Simulation summary

- YCu$_{2}$ in #74: MS2 volume of the conventional unit cell 209.2 Å³, number of atoms in the cell 12, volume per atom 17.43 Å³
- Heusler HfPd2Sn in Fm-3m: r²SCAN+rVV10 volume of the unit cell 278.9 Å³, number of formula units Z 4, volume per atom 17.43 Å³
- YScIn2N4 in Pmm2: PET-OMat-S+D3(BJ) (machine-learned potential) unit cell volume 102.1 Å³, number of formula units Z 1, volume per atom 12.76 Å³
- CoAuSe$_{2}$Br$_{4}$ in #9: r²SCAN+rVV10 cell volume 867.8 Å³, number of formula units Z 4
- WMo$_{3}$ in #71: DFT-PBEsol unit cell volume 123.4 Å³, number of formula units Z 2
- fluorite cadmium fluoride in #225: PET-OMat-S+D3(BJ) (machine-learned potential) unit cell volume 162.2 Å³, number of atoms in the cell 12, volume per atom 13.51 Å³
- BaCrS3 in Pnma: DFT-r2SCAN conventional cell volume 442.2 Å³, number of atoms in the cell 20, volume per atom 22.11 Å³
- KMg(CO$_{3}$)(HCO$_{3}$)·H$_{2}$O in #4: PBE0 cell volume (28 atoms) 326.2 Å³
- Nb$_{2}$N$_{3}$ in #62: DFT-r2SCAN unit cell volume 200.4 Å³, number of atoms in the cell 20
- SrPd$_{2}$Cd$_{9}$ in #141: DFT-r2SCAN cell volume V 1036 Å³, number of atoms in the cell 48, volume per atom 21.58 Å³
- sodium sulfate (Na$_{2}$SO$_{4}$) in #63: DFT-PBEsol unit cell volume (28 atoms) 349.2 Å³
- ordered HgS$_{0.5}$Se$_{0.5}$ in #8: DFT (LDA) cell volume V 422.6 Å³, number of atoms in the cell 16, volume per atom 26.41 Å³